Simulation summary

| Crystal | Symmetry | Case | Theory | V_O formation energy (RPA-corrected) [eV] |
|---|---|---|---|---|
| ferroelectric LiNbO3 | R3c | neutral O vacancy | r²SCAN with the RPA's correction | 6.33 |